DFT results

Formula  Space group  Method  Transverse speed of sound in a polycrystal [km/s]  Elastic Debye temperature [K]
WPO$_4$  Amm2, No. 38  DFT-PBEsol  3.039  407.6
Co$_2$MoCrTi$_4$  P4/mmm, No. 123  DFT-r2SCAN  3.301  450.9